Crystal & Symmetry & Theory & Result \\
\hline
orthorhombic InGaAl₂Sb₄ & P222 & OFR2 & volume of the conventional unit cell 191.6 Å³; number of formula units Z 1 \\
monoclinic PbMgCd$_{2}$F$_{8}$ & No. 10 & r²SCAN & volume of the conventional unit cell 179.2 Å³; number of atoms in the cell 12 \\
SrLi2GeS2Se2 & C2 & r²SCAN & volume of the conventional unit cell 363.0 Å³; number of atoms in the cell 16 \\
K4NiP2S8 & P-1 & LDA & volume of the conventional unit cell (15 atoms) 351.2 Å³ \\
silver & - & revPBE+D3 & volume of the conventional unit cell (4 atoms) 66.12 Å³ \\
cubic thorium disulfide & No. 225 & r²SCAN & volume of the conventional unit cell 298.1 Å³; number of atoms in the cell 12 \\
tetragonal BaPtIn$_{6}$ & No. 123 & r²SCAN & volume of the conventional unit cell (8 atoms) 212.0 Å³ \\
hexagonal KNbSe$_{2}$ & No. 186 & r2SCAN+rVV10 & volume of the conventional unit cell (Z = 2) 180.4 Å³; volume per atom 22.55 Å³ \\